{"formula": "Zn3(BO3)2", "sg": "C2/c", "xc": "DFT-r2SCAN", "K/G": 3.13, "compressional wave velocity [km/s]": 5.73, "transverse sound velocity [km/s]": 2.71, "average sound speed v_avg [km/s]": 3.05, "Debye characteristic temperature [K]": 407, "minimum lattice thermal conductivity κ_min [W/m·K]": 1.2}
{"formula": "Ca2Pt12Ge7", "sg": "P-3", "xc": "DFT-r2SCAN", "Fermi-level DOS projected onto Ca 3d orbitals (per eV per Ca atom)": 0.39, "Fermi-level DOS projected onto Pt 5d orbitals (per eV per Pt atom)": 0.34, "Fermi-level DOS projected onto Ge 4s orbitals (per eV per Ge atom)": 0.061, "Fermi-level DOS projected onto Ge 4p orbitals (per eV per Ge atom)": 0.32}
{"formula": "CAs2O5", "sg": "P1", "xc": "r²SCAN and r²SCAN+rVV10", "remark": "signs depend on the cell's orientation", "r22^el [pm/V]": 1.04, "r11^el [pm/V]": -0.69, "r62^el [pm/V]": -0.84, "r42^el [pm/V]": -0.39, "r23^el [pm/V]": -0.40, "r43^el [pm/V]": 0.01}
{"formula": "MgTiO2F2", "sg": "Pc", "xc": "r²SCANh", "magnetic moment per atom [μB/atom]": 0.00}
{"formula": "Co3AuAl4", "sg": "P4/mmm", "xc": "DFT-r2SCAN", "ε′(633 nm)": 5.5, "imaginary permittivity ε″ at 633 nm": 10}
{"formula": "Na3CoIn3O8", "sg": "R-3m", "xc": "r²SCAN+U", "magnitude of the Co quadrupole coupling constant [MHz]": 137, "position of the highest-frequency peak in the cobalt NQR spectrum [MHz]": 29.3, "indium electric field gradient (V_zz) [×10²¹ V/m²]": 10.0, "In-site field-gradient asymmetry parameter": 0.20, "magnitude of the In quadrupole coupling constant [MHz]": 188, "position of the highest-frequency peak in the indium NQR spectrum [MHz]": 31.2}
{"formula": "NbCoP", "sg": "Pnma", "case": "(010) face, t_film = 5.4 Å", "xc": "HISS", "D(E) averaged from about 0.2 eV below to about 0.2 eV above E_F [states/eV per atom]": 0.416}
{"formula": "Ni5RhZn6", "sg": "Cmmm", "xc": "DFT-r2SCAN", "interband contribution to ε_2 at 3 eV": 7.1, "interband contribution to ε_2 at 5 eV": 8.7}
{"formula": "KCrSnO4", "sg": "Pm", "xc": "r²SCAN+U", "m_e* [m_0]": 0.51}
{"formula": "α-Na2PtO3", "case": "negative charge carriers (e⁻)", "xc": "r²SCAN+SOC", "peak τ-scaled power factor σS²/τ at 300 K [×10¹⁰ W/(m K² s)]": 10, "peak τ-scaled power factor σS²/τ at 600 K [×10¹⁰ W/(m K² s)]": 19, "peak τ-scaled power factor σS²/τ at 900 K [×10¹⁰ W/(m K² s)]": 24}
{"formula": "HgCd4SeTe4", "sg": "R3m", "xc": "Stillinger-Weber (force field)", "remark": "without LO-TO splitting", "highest-frequency Γ mode without LO–TO splitting [cm^-1]": 234}
{"formula": "MnSnO4", "sg": "I41md", "xc": "r²SCAN+U", "m*_DOS (electrons) [m_0]": 2.8, "effective density of states in the conduction band at 300 K [per cm³]": 1.2e+20, "energy distance to the next-lowest conduction band with the same spin orientation [eV]": 0.17, "effective mass of holes [m_0]": 1.7, "hole DOS mass m_dh [m_0]": 1.6, "valence band effective density of states N_v at 300 K [per cm³]": 5.2e+19}
{"formula": "glassy Si12Te80Se8", "xc": "r²SCAN+rVV10", "remark": "a learned potential made the glass", "ρ [g/cm^3]": 5.18}
{"formula": "K2BaThS4", "sg": "P2/m", "case": "niobium-on-thorium substitution (Nb_Th), sublattice concentration 1/4", "xc": "DFT-r2SCAN", "substitution energy [eV]": 4.55}
{"formula": "rhombohedral Ga2O3(01-12) covered by YScO3(110)", "xc": "r²SCAN+rVV10 with HSE06 band edges", "E_v(YScO3) - E_v(Ga2O3) [eV]": 0.98, "E_c(YScO3) - E_c(Ga2O3) [eV]": 2.65}
{"formula": "ordered Zr1.5Ti0.5Ga", "sg": "Cmmm", "xc": "DFT-r2SCAN", "magnitude of the Ga quadrupole coupling constant [MHz]": 9.16, "position of the highest-frequency peak in the gallium NQR spectrum [MHz]": 4.63}
{"formula": "Sr3Al3N5", "sg": "P-1", "xc": "a fit to the RPA's screening (on r²SCAN's bands)", "inverse screening length [Å⁻¹]": 1.33}
{"formula": "MgAu3Zn4", "sg": "C2/m", "case": "(010) face, t_film = 9.1 Å", "xc": "DFT-r2SCAN", "workfunction [eV]": 4.19}
{"formula": "Ti2Ni2AlBi", "sg": "I-42d", "case": "antimony-on-bismuth substitution (Sb_Bi), growth conditions giving the lowest defect formation energy", "xc": "r²SCAN with HSE06 band edges", "remark": "Its formation energy is below zero at every Fermi level, so either the crystal takes up this defect in bulk, or a competing phase that would limit it isn't listed", "energy of defect formation with the Fermi level at the gap centre [eV]": -0.24}
{"formula": "Ca5CoO6", "sg": "C2/m", "xc": "r²SCAN+U", "3d orbital population per Co atom (occupied states)": 7.2, "barycentre of the filled part of the Co 3d band referenced to the valence band edge E_v [eV]": -2.74, "2p orbital population per O atom (occupied states)": 5.4, "barycentre of the filled part of the O 2p band referenced to the valence band edge E_v [eV]": -1.55}
{"formula": "Ni3Ge2S2", "sg": "R-3m", "xc": "DFT-r2SCAN", "remark": "metallic, and in good metals electrons carry most of the heat", "K/G": 2.25, "compressional wave velocity [km/s]": 4.78, "transverse sound velocity [km/s]": 2.53, "average sound speed v_avg [km/s]": 2.82, "Debye characteristic temperature [K]": 345, "minimum lattice thermal conductivity κ_min [W/m·K]": 0.92}
{"formula": "anti-K2NiF4-type K4OBr2", "xc": "DFT-r2SCAN", "Raman shift of the strongest line above 50 cm⁻¹ [cm^-1]": 165, "Raman scattering efficiency of the strongest peak above 50 cm⁻¹ [10⁻⁹ per cm and steradian]": 81.8, "Raman efficiency summed over all non-longitudinal modes above 50 cm⁻¹ [10⁻⁹ per cm and steradian]": 86.0, "area fraction of the strongest peak in the Raman spectrum [%]": 95, "maximum zone-center phonon frequency without the nonanalytic correction [cm^-1]": 288}
{"formula": "LaYMg", "sg": "I4mm", "xc": "DFT-r2SCAN", "lanthanum electric field gradient (V_zz) [×10²¹ V/m²]": -7.19, "La-site field-gradient asymmetry parameter": 0.00, "magnitude of the La quadrupole coupling constant [MHz]": 35.8, "position of the highest-frequency peak in the lanthanum NQR spectrum [MHz]": 7.67, "yttrium electric field gradient (V_zz) [×10²¹ V/m²]": 2.30, "Y-site field-gradient asymmetry parameter": 0.00}
{"formula": "HfInH", "sg": "P-6m2", "xc": "DFT-r2SCAN", "unscreened Drude plasma energy [eV]": 5.01, "minimum unscreened plasma energy over polarizations [eV]": 4.39, "lowest plasmon energy [eV]": 14.75, "threshold photon energy ħω_ib for interband absorption [eV]": 0.38, "percentage of solar radiation absorbed by an opaque slab [%]": 50, "light transmittance τ_v of a 10 nm layer [%]": 29}
{"formula": "Hg(ClO4)2·6H2O", "sg": "P-3m1", "xc": "r²SCAN+rVV10", "in-plane (ab) electron effective mass [m_0]": 0.89, "electron m* (∥ c) [m_0]": 0.88}
{"formula": "Os4Pt5", "sg": "I4/mmm", "xc": "DFT-r2SCAN", "mean atomic volume [A^3/atom]": 14.7}
{"formula": "CaRuF5", "sg": "P2_1/c", "xc": "DFT-r2SCAN", "⟨V_Bader⟩(Ca) [Å^3]": 11.8, "⟨V_Bader⟩(Ru) [Å^3]": 12.7, "⟨V_Bader⟩(F) [Å^3]": 15.3}
{"formula": "SnGeS3", "sg": "P-31m", "xc": "rMS-RPBEl", "remark": "doubtful: it includes the strain energy of another functional's geometry", "formation energy per atom [eV/atom]": -0.18}
{"formula": "Li2Sr5Ca10Si4S18", "sg": "R-3m", "xc": "r²SCAN+rVV10", "computed Kane energy parameter of the lowest vertical band-to-band transition [eV]": 1.60}
{"formula": "ErAu3", "sg": "Pmmn", "xc": "DFT-r2SCAN", "volume-specific absorption cross-section σ_abs/V of a small sphere in H₂O (400–700 nm) [μm²/μm³]": 25, "volume-specific absorption cross-section σ_abs/V of a small sphere in H₂O (700–1350 nm) [μm²/μm³]": 4.8}
{"formula": "LaScO3/LaGaxIn1−xO3 (x = 0.75) heterostructure on Sr0.5Pb0.5Hf0.25Sn0.75O3(001)", "xc": "a dielectric-dependent hybrid+SOC", "remark": "this method failed a lab check: barrier for electrons", "E_c(LaGa0.75In0.25O3) - E_c(LaScO3) [eV]": -0.952}
{"formula": "Fe2RhBr8", "sg": "Cm", "xc": "r²SCAN+U+rVV10", "rhodium electric field gradient (V_zz) [×10²¹ V/m²]": 0.51, "Rh-site field-gradient asymmetry parameter": 0.62}